DFT results

BaAu<sub>3</sub>In<sub>4</sub> [P4/mmm]; r²SCAN; states at Fermi level with spin-orbit coupling 0.39 per eV per atom
Pd<sub>7</sub>Pt<sub>4</sub>Ag [P-3m1]; r²SCAN; states at Fermi level with spin-orbit coupling 1.48 per eV per atom
Ag<sub>2</sub>Au<sub>2</sub>Zn<sub>5</sub> [C2/m]; r²SCAN; states at Fermi level with spin-orbit coupling 0.24 per eV per atom
YScIrAg [F-43m]; r²SCAN; states at Fermi level with spin-orbit coupling 0.53 per eV per atom
ScHf<sub>2</sub>Rh<sub>5</sub> [Pbam]; r²SCAN; states at Fermi level with spin-orbit coupling 0.63 per eV per atom; cohesive energy with spin-orbit coupling 6.21 eV/atom
Ba<sub>8</sub>MgAu<sub>2</sub> [C2/m]; r²SCAN; states at Fermi level with spin-orbit coupling 1.04 per eV per atom
Ni2VTeSe2 [P21/m]; r²SCAN+rVV10; states at Fermi level with spin-orbit coupling 0.45 per eV per atom
BaPtZnGe<sub>2</sub> [I-4m2]; r²SCAN; states at Fermi level with spin-orbit coupling 0.39 per eV per atom